Simulation summary

When Sc₂CoSi (space group Fm3̄m) is calculated with r²SCAN, the unit cell volume is 266.6 Å³ and the number of formula units Z is 4.
We ran r²SCAN on Co₃Al₂Ge₂ (space group Immm) and found that its unit-cell volume (Z = 2) is 177.5 Å³.